Computed values

compound	space group	functional	remark	result
Sr<sub>3</sub>Sc<sub>2</sub>TiO<sub>9</sub>	P-3m1	PBEsol	-	volume of the unit cell 194.3 Å³; number of formula units Z 1
SrGaBi	Pnma	PBEsol	-	volume of the unit cell (12 atoms) 375.2 Å³; volume per atom 31.27 Å³
tetragonal Mo<sub>2</sub>N	-	PBEsol	-	volume of the unit cell (12 atoms) 141.4 Å³; volume per atom 11.79 Å³
chopinite Mg<sub>3</sub>(PO<sub>4</sub>)<sub>2</sub>	-	r2SCAN	-	volume of the unit cell (Z = 2) 285.0 Å³
InGaTe<sub>3</sub>	P6<sub>1</sub>	PBEsol	-	volume of the unit cell 982.9 Å³; number of atoms in the cell 30
K<sub>2</sub>MgSb	P4/nmm	PBEsol	-	volume of the unit cell (8 atoms) 321.1 Å³; volume per atom 40.14 Å³
Pt<sub>5</sub>Si	P-62m	PET-OMat-S (machine-learned potential)	-	volume of the unit cell 91.25 Å³; number of formula units Z 1
YPd2Sn2	I4/mmm	PBEsol	-	volume of the unit cell (Z = 2) 214.4 Å³; volume per atom 21.44 Å³
CsCl-type LiBr	-	LDA	-	volume of the unit cell 39.71 Å³; number of formula units Z 1
Sc<sub>3</sub>Pd<sub>2</sub>Au	P4/mmm	PBEsol	-	volume of the unit cell (6 atoms) 107.5 Å³
Zr<sub>2</sub>Nb<sub>5</sub>Rh<sub>6</sub>	R-3m	r2SCAN	-	volume of the unit cell (hexagonal axes) 646.6 Å³; number of atoms in the cell 39
BeCd<sub>2</sub>ZnS<sub>4</sub>	R3m	PET-OMat-S (machine-learned potential)	-	volume of the unit cell (hexagonal axes, 24 atoms) 517.4 Å³; volume per atom 21.56 Å³
Mg2ZnP2	P3m1	PET-OMAD-S (machine-learned potential)	-	volume of the unit cell (Z = 1) 90.16 Å³
Ti<sub>2</sub>Pb	Cmcm	PET-MAD-S 1.6 (machine-learned potential)	doubtful: it relaxed to a cell whose proportions differ from the given one's by over 8%	volume of the unit cell 230.0 Å³; number of formula units Z 4; volume per atom 19.17 Å³
AlB<sub>3</sub>N<sub>4</sub>	C2/m	PBE+D3(BJ)	-	volume of the unit cell (32 atoms) 310.9 Å³
Sr<sub>2</sub>Ca<sub>3</sub>V<sub>3</sub>O<sub>13</sub>	P2<sub>1</sub>/m	r2SCAN+U	-	volume of the unit cell 612.8 Å³; number of atoms in the cell 42